Calculated properties

Within r²SCAN, Ni₅Si (#189) (lattice fixed to that of Cu₅Si) is found to have a near-Fermi-level density of states (DOS, window half-width ≈ 0.2 eV) of 1.441 states/eV per atom. Within rVV10, NbWSe₃Te (#156) is found to have a near-Fermi-level density of states (DOS, window half-width ≈ 0.2 eV) of 0.624 states/eV per atom, a Voigt–Reuss–Hill shear modulus of 22.80 GPa, a Hill-averaged Young's modulus of 58.43 GPa, an elastic stiffness coefficient c11 of 123.8 GPa, an elastic stiffness coefficient c12 of 42.39 GPa and an elastic stiffness coefficient c13 of 13.53 GPa. Within r2SCAN+rVV10, SbAlPAs (#160) is found to have a near-Fermi-level density of states (DOS, window half-width ≈ 0.2 eV) of 0.316 states/eV per atom and a Fermi-surface average of vF of 10.00 10⁵ m/s. Within r²SCAN, Sc₂Co₃Sn₂ (#160) (lattice fixed to that of Ti₂Co₃Sn₂) is found to have a near-Fermi-level density of states (DOS, window half-width ≈ 0.2 eV) of 0.594 states/eV per atom. Within HSE03, ZnY₂Cu₂ (#127) (remark: doubtful) is found to have a near-Fermi-level density of states (DOS, window half-width ≈ 0.2 eV) of 0.714 states/eV per atom. A (101̄0) slab of CaPd₂Sn (#194) (d_slab = 3.9 Å) was studied in r²SCAN (remark: doubtful), where its near-Fermi-level density of states (DOS, window half-width ≈ 0.2 eV) equals 0.589 states/eV per atom. Within HSE, TiNbNi (Ima2) is found to have a near-Fermi-level density of states (DOS, window half-width ≈ 0.2 eV) of 0.765 states/eV per atom. Within HSE, CoAu2CuSn2 (Immm) (+1.5% uniaxial strain along [100]) (remark: not the ground state) is found to have a near-Fermi-level density of states (DOS, window half-width ≈ 0.2 eV) of 0.314 states/eV per atom, an electron spin polarization in an energy window around EF of -15.69 % and a max. atomic spin moment ms of 2.046 μ_B. Within GGA-PBEsol, a (101) slab of IrPtSn₄ (#123) (d_slab = 7.4 Å) is found to have a near-Fermi-level density of states (DOS, window half-width ≈ 0.2 eV) of 0.378 states/eV per atom. Within GGA-PBEsol, Ga5PN3Sb (Imm2) is found to have a near-Fermi-level density of states (DOS, window half-width ≈ 0.2 eV) of 0.203 states/eV per atom. Within LAK, RhCo₂Pt₂Al₅ (#123) is found to have a near-Fermi-level density of states (DOS, window half-width ≈ 0.2 eV) of 0.374 states/eV per atom, an electron spin polarization in an energy window around EF of -3.71 % and a max. atomic spin moment ms of 1.026 μ_B. Pd₃Au (#139) (at p = 2 GPa) was studied in MS1, where its near-Fermi-level density of states (DOS, window half-width ≈ 0.2 eV) equals 1.410 states/eV per atom and its Fermi-surface average of vF equals 2.670 10⁵ m/s. TaPt₂Cu (#47) was studied in r²SCAN, where its near-Fermi-level density of states (DOS, window half-width ≈ 0.2 eV) equals 0.430 states/eV per atom and its Fermi-surface average of vF equals 6.353 10⁵ m/s. Within optPBE-vdW, MgTiCu₄ (#216) is found to have a near-Fermi-level density of states (DOS, window half-width ≈ 0.2 eV) of 0.624 states/eV per atom, a Voigt–Reuss–Hill shear modulus of 51.82 GPa, a Hill-averaged Young's modulus of 134.6 GPa, an elastic stiffness coefficient c11 of 165.4 GPa, an elastic stiffness coefficient c12 of 84.59 GPa and an elastic stiffness coefficient c44 of 61.22 GPa. Within WC, Mo₃Co₂NiSi₃ (#156) (uniaxial [11̄00] strain of -1%) is found to have a near-Fermi-level density of states (DOS, window half-width ≈ 0.2 eV) of 0.601 states/eV per atom. Re4Fe2CoNi3 (P4mm) was studied in HSE, where its near-Fermi-level density of states (DOS, window half-width ≈ 0.2 eV) equals 0.370 states/eV per atom, its electron spin polarization in an energy window around EF equals 15.11 % and its max. atomic spin moment ms equals 2.946 μ_B. LaPdGaSi (#160) was studied in LDA, where its near-Fermi-level density of states (DOS, window half-width ≈ 0.2 eV) equals 0.456 states/eV per atom and its Fermi-surface average of vF equals 5.074 10⁵ m/s. TaWIrRh5 (Amm2) was studied in LDA, where its near-Fermi-level density of states (DOS, window half-width ≈ 0.2 eV) equals 0.587 states/eV per atom. Within PBEsol+SOC, Pt2IrCu3 (P4/mmm) is found to have a near-Fermi-level density of states (DOS, window half-width ≈ 0.2 eV) of 1.178 states/eV per atom. TaRuCoCu (F-43m) was studied in r2SCAN+rVV10, where its near-Fermi-level density of states (DOS, window half-width ≈ 0.2 eV) equals 1.263 states/eV per atom and its Fermi-surface average of vF equals 2.195 10⁵ m/s. nickel(III) fluoride (#221) (lattice fixed to that of TiF₃) was studied in LDA+U, where its near-Fermi-level density of states (DOS, window half-width ≈ 0.2 eV) equals 0.802 states/eV per atom, its Fermi-surface average of vF equals 1.792 10⁵ m/s, its electron spin polarization in an energy window around EF equals 81.36 % and its max. atomic spin moment ms equals 1.537 μ_B. MoPt2-type VPt₂ ((001)-plane biaxial strain: -1%) was studied in LAK, where its near-Fermi-level density of states (DOS, window half-width ≈ 0.2 eV) equals 0.605 states/eV per atom and its Fermi-surface average of vF equals 5.219 10⁵ m/s. Within r²SCAN, W₂Si₃C₅ (#156) is found to have a near-Fermi-level density of states (DOS, window half-width ≈ 0.2 eV) of 0.335 states/eV per atom. Within rev-vdW-DF2, CdAsI (#11) ((001)-plane biaxial strain: +1.5%) is found to have a near-Fermi-level density of states (DOS, window half-width ≈ 0.2 eV) of 0.209 states/eV per atom. ZrNbWPd (Immm) was studied in HSE, where its near-Fermi-level density of states (DOS, window half-width ≈ 0.2 eV) equals 0.596 states/eV per atom. Within WC, ScCdPd₄ (#216) is found to have a near-Fermi-level density of states (DOS, window half-width ≈ 0.2 eV) of 0.418 states/eV per atom. TaNi₅ (#189) (uniaxial [0001] strain of -1.5%) was studied in r²SCAN, where its near-Fermi-level density of states (DOS, window half-width ≈ 0.2 eV) equals 0.726 states/eV per atom, its strain energy equals 2.495 meV atom⁻¹ and its applied uniaxial stress (σ > 0 for tension) equals -4.662 GPa. Within HSE, Heusler ScNi₂Sn (#225) is found to have a near-Fermi-level density of states (DOS, window half-width ≈ 0.2 eV) of 0.409 states/eV per atom and a Fermi-surface average of vF of 5.518 10⁵ m/s. Within HSE, SrCa₄Ag₅ (#123) ((001)-plane biaxial strain: -1%) is found to have a near-Fermi-level density of states (DOS, window half-width ≈ 0.2 eV) of 0.609 states/eV per atom. A (110) slab of NiAu₄Cu₅ (#123) (d_slab = 6.2 Å) was studied in AM05, where its near-Fermi-level density of states (DOS, window half-width ≈ 0.2 eV) equals 0.494 states/eV per atom. Within r2SCAN+rVV10, Sr₂ZrPt₃Sb₄ (#115) (+2.4% (001) biaxial strain, out-of-plane dimension fixed) is found to have a near-Fermi-level density of states (DOS, window half-width ≈ 0.2 eV) of 0.426 states/eV per atom. Ag₃ZnIn₂ (#123) was studied in HSE, where its near-Fermi-level density of states (DOS, window half-width ≈ 0.2 eV) equals 0.274 states/eV per atom.